* YZr5N8 in I-4: DFT (r2SCAN) volume of the conventional unit cell 319.2 Å³, number of formula units Z 2
* tetragonal Y₃InZrN₄ in No. 129: DFT (r2SCAN) cell volume 282.4 Å³, number of atoms in the cell 18, volume per atom 15.69 Å³
* cubic indium nitride: DFT-PBEsol cell volume V 124.2 Å³, number of atoms in the cell 8, volume per atom 15.52 Å³
* monoclinic Zn₂Sn₂Sb₃N in No. 5: DFT (r2SCAN) volume of the conventional unit cell (Z = 2) 412.0 Å³